CsRbC2 (Pnma); HSE06; calculated band gap: 4.50 eV